First-principles data

According to r²SCAN, triclinic CaZrGeO5 [P-1] has a static dielectric constant of 16. At the r²SCAN level, tetragonal SnIn2GeN4 [I-42m] shows a density of 6.562 g/cm³, a mean distance to the nearest neighbour of 2.019 Å, a lattice constant a of 5.098 Å, a lattice constant c of 9.291 Å and a mean distance from the Sn site to its 4 nearest neighbours of 2.369 Å. At the rVV10 level, triclinic ordered P2Se0.5S0.5 [P-1] shows a formation energy of 0.0 eV/atom. At the r²SCAN+rVV10 level, a zirconium ditelluride (0001)/tetragonal barium titanate (100) junction (remark: this method failed a lab check: work of separation) shows a work of separation of 0.42 J/m². According to r²SCAN+rVV10, Ba4PdP2 [I-42d] (at 300 K) has a lattice thermal conductivity within one 100 nm grain (a) of 0.92 W/(m K), a lattice thermal conductivity within one 100 nm grain (b) of 0.92 W/(m K) and a lattice thermal conductivity within one 100 nm grain (c) of 1.1 W/(m K). At the r²SCAN level, tetragonal YSn2Ge [P4/mmm] shows a plasma frequency of 7.27 eV, a rms Fermi velocity of 10.2 ×10⁵ m/s, a resistivity times mean free path of 10.2 ×10⁻¹⁶ Ω m², a lowest plasma frequency of 7.02 eV, a highest plasma frequency of 7.74 eV and a resistivity times mean free path along best axis of 9.30 ×10⁻¹⁶ Ω m². At the r²SCAN level, orthorhombic Sr3Al2N4 [Pnna] shows an elastic constant (C44) of 33.6 GPa, an elastic constant (C55) of 48.6 GPa and an elastic constant (C66) of 41.0 GPa. According to r²SCAN+rVV10 with HSE06 band edges, Co on Mg's site in MgCdTe2 [Pmc21] (in the growth that favours it most) has a formation energy with Fermi level in mid gap of 0.54 eV. According to HSE, the (001) surface of YFeF6 [Fm-3m] (8.2 Å film) has a surface ionization energy of 10.1 eV. According to r²SCAN+rVV10 with HSE06 band edges, a H interstitial defect in monoclinic Cs2Ba3Cu2Sb2S10 [C2/m] (at the defect's most favorable μ limit) has a formation energy with Fermi level at valence band top (charge +1) of 0.41 eV and a formation energy with Fermi level at valence band top (charge -1) of 2.32 eV. At the r²SCAN+rVV10 level, monoclinic K2Pu2HfTe6 [C2/m] shows an electrons per atom (filled shells, Te 5s) of 1.7, a band centre from the valence band top (filled shells, Te 5s) of -10.59 eV, an electrons per atom (filled shells, Te 5p) of 4.6 and a band centre from the valence band top (filled shells, Te 5p) of -2.16 eV. According to r²SCAN, tetragonal CrPdAu2 [P4/mmm] has a log moment slope with log volume of 0.33 and a hydrostatic bulk modulus of 146 GPa. At the r²SCAN level, Heusler Co2TiSi shows a magnetisation of 0.50 T and a spin polarisation at Fermi level of 100 %. In experiments on it, the saturation moment per atom is 0.49 μB (L2_1). At the r²SCAN+rVV10 level, amorphous As16Ga10Te74 (remark: a learned potential made the glass) shows a harmonic heat capacity (500 K) of 0.218 J/(g K) and a harmonic heat capacity (600 K) of 0.218 J/(g K). According to r²SCAN+U, MnFe3O5 [Cmcm] has a bulk over shear modulus of 2.86, a longitudinal sound speed of 7.02 km/s, a transverse sound speed of 3.43 km/s, a mean sound speed of 3.85 km/s, a Debye temperature of 528 K and a minimum lattice thermal conductivity of 1.6 W/(m K). According to GGA-PBEsol, tetragonal LaFe2Si2 [I4/mmm] has a density of 6.48 g/cm³, an energy above competing phases of -38 meV/atom and a states at Fermi level of 0.59 per eV per atom.